DFT results

We ran DFT (r2SCAN) on Rb₂CuTlF₆ [Fm-3m, no. 225] and found that its a-axis length is 8.697 Å, its ρ_calc is 5.581 g/cm3 and its mean nearest-neighbor separation is 2.256 Å. We ran GW (G₀W₀@r2SCAN) on AlSiO₃ [P-31m, no. 162] and found that its theoretical bandgap energy is 8.4 eV. We ran DFT (r2SCAN) on LaRuRhGa₂ [I-4m2, no. 119] and found that its absorptive part of the interband relative permittivity at 3 eV is 12 and its absorptive part of the interband relative permittivity at 5 eV is 7.8. We ran DFT (r2SCAN) on Pd9AuSb2 [P4/mmm] and found that its shear modulus μ is 46.6 GPa, its modulus of elasticity is 128 GPa, its Poisson's ratio is 0.37, its ρ_calc is 12.1 g/cm3, its bulk modulus is 165 GPa and its elastic anisotropy index Aᵁ is 0.77. We ran DFT (r2SCAN) on Zr3GeO [Cmcm] and found that its Wulff shape elongation is 1.24, its flatness of the equilibrium crystal habit is 1.03, its percentage of total facet area from the dominant form in the equilibrium morphology is 41 %, its average surface energy of the equilibrium crystal shape is 1.661 J m-2, its E_f of a 5 nm nanoparticle is -1.394 eV atom⁻¹ and its sphericity Ψ of the equilibrium particle shape is 0.93. When the (110) surface of ZnIn4Ga [I422] (ending in 2 In over In and, on the other side, ending in In over ZnGa) is calculated with DFT (r2SCAN), the averaged surface energy E_surf is 0.40 J m-2 and the isotropic part of the mean tensile surface stress is 1.0 N/m. When CdAu₂SiTe₄ [I-42m, no. 121] is calculated with r2SCAN+rVV10, the volume per atom is 30 Å³/atom. When Ti2AuZn3 [Fmmm] is calculated with DFT (r2SCAN), the net spin moment is 0.0 μB/atom. When Mg4PdAg [P4/mmm] is calculated with DFT (r2SCAN), the bare intraband plasma frequency ħω_p is 6.87 eV, the lowest unscreened intraband plasma energy over electric-field directions is 5.67 eV, the lowest plasmon energy is 10.25 eV, the plasmonic quality factor −ε1/ε2 at 633 nm is 0.48, the solar-weighted absorptance of an optically thick sample is 24 % and the T_lum (film thickness 10 nm) is 23 %. We ran r2SCAN+rVV10 on a-As₁₈Se₈₂ (remark: a learned potential made the glass) and found that its density d is 4.28 g/cm3. We ran DFT (r2SCAN) on YSc₂ZrN₄ [P2/m, no. 10] and found that its 400–700 nm absorption cross section per volume of a sphere in water in the small-particle limit is 4.4 μm²/μm³ and its 700–1350 nm absorption cross section per volume of a sphere in water in the small-particle limit is 32 μm²/μm³. We ran r2SCAN with spin–orbit coupling on electrons in Zr6O11 [Pmm2] (remark: The undoped crystal's own electrons and holes change the coefficient by 10 μV/K or more up to 10¹⁸ per cm³ at 600 K and up to 10¹⁹ at 900 K, and the second set's often at heavier doping and lower temperature too. Those values hang on the gap, and on giving electrons and holes the same relaxation time. r2SCAN usually makes a gap too narrow. HSE06 gives these bands a gap of 1.15 eV) and found that its maximum S²σ/τ at 300 K is 6.6 ×10¹⁰ W/(m K² s), its maximum S²σ/τ at 600 K is 12 ×10¹⁰ W/(m K² s) and its maximum S²σ/τ at 900 K is 15 ×10¹⁰ W/(m K² s).